With r²SCAN+rVV10, we obtain for Ag4Bi3GeTe8 [R-3m] a cell volume (hexagonal axes, Z = 3) of 1344 Å³.
With r²SCAN+rVV10, we obtain for Mg19OsS20 [R-3m] a cell volume (hexagonal axes, Z = 3) of 2077 Å³.
With r²SCAN, we obtain for Ga₃B₂As₅ [R3m, #160] a cell volume (hexagonal axes, Z = 3) of 571.4 Å³.
With r²SCAN, we obtain for intermetallic ZrIr₂In₇ [I4/mmm, #139] a cell volume (Z = 2) of 435.0 Å³.
With r²SCAN, we obtain for the sodium silver selenide NaAgSe [P4/nmm, #129] a cell volume of 130.1 Å³ and a number of formula units Z of 2.
Calculations on ZrWS4 [Cm] with r²SCAN+D3(BJ)-ATM yield a cell volume (12 atoms) of 240.6 Å³.
With r²SCAN+rVV10, we obtain for the yttrium gallium antimonide Y₅Ga₂Sb₂ [Cmce, #64] a cell volume (36 atoms) of 954.7 Å³.
Calculations on the lanthanum yttrium aluminum oxide LaY₂AlO₆ [Cmc2₁, #36] with SevenNet-0 (machine-learned potential) yield a cell volume (40 atoms) of 566.1 Å³.
With PET-OMat-S (machine-learned potential), we obtain for AgGaSe2 [Pmn21] a cell volume (8 atoms) of 210.3 Å³.
With PET-OMat-S+D3(BJ) (machine-learned potential), we obtain for Al₃AsSb₂ [Pmm2, #25] a cell volume (12 atoms) of 322.5 Å³.
With r²SCAN, we obtain for the niobium nickel germanide NbNi₁₄Ge [P4/mmm, #123] a cell volume (Z = 1) of 177.0 Å³ and a volume per atom of 11.06 Å³.
With PBEsol, we obtain for the lanthanum nickel hydride La₃Ni₁₀H₁₇ [P3̄1m, #162] a cell volume of 256.5 Å³ and a number of formula units Z of 1.
With PBE+U, we obtain for the sodium lithium manganese oxide NaLiMn₂O₄ [Imma, #74] a cell volume of 326.7 Å³ and a number of formula units Z of 4.
Calculations on the francium iron fluoride FrFeF₃ [C2, #5] with r²SCAN+U yield a cell volume (30 atoms) of 537.6 Å³ and a volume per atom of 17.92 Å³.
Calculations on the magnesium rhodium phosphide MgRh₂P [Cmcm, #63] with r²SCAN yield a cell volume (Z = 4) of 227.5 Å³.
Calculations on WSTe [R3m, #160] with rev-vdW-DF2 yield a cell volume (hexagonal axes, Z = 3) of 193.6 Å³.
With PBEsol, we obtain for Li₂Mg₂CO [R3m, #160] a cell volume (hexagonal axes, 18 atoms) of 203.4 Å³ and a volume per atom of 11.30 Å³.
Calculations on AlGeO₃ [P3̄1m, #162] with PBEsol yield a cell volume of 117.3 Å³ and a number of formula units Z of 2.
With r²SCAN+rVV10, we obtain for PdTeO₃ [P2₁/m, #11] a cell volume of 150.7 Å³, a number of formula units Z of 2 and a volume per atom of 15.07 Å³.
Calculations on the tantalum titanium carbide TaTi₂C₃ [P6̄m2, #187] with r²SCAN yield a cell volume of 132.3 Å³ and a number of atoms in the cell of 12.
With PET-MAD-S 1.6 (machine-learned potential), we obtain for Bi₃SbS₆ [Cmc2₁, #36] a cell volume of 1093 Å³ and a number of formula units Z of 4.
Calculations on SrO2 [C2/c] with AM05 yield a cell volume of 182.0 Å³ and a number of formula units Z of 4.
With SevenNet-0 (machine-learned potential), we obtain for intermetallic YFePt₄ [P6̄m2, #187] a cell volume of 107.1 Å³ and a number of atoms in the cell of 6.
With r²SCAN, we obtain for intermetallic TiCoNi₄Al₄ [Cm, #8] a cell volume (Z = 2) of 239.4 Å³.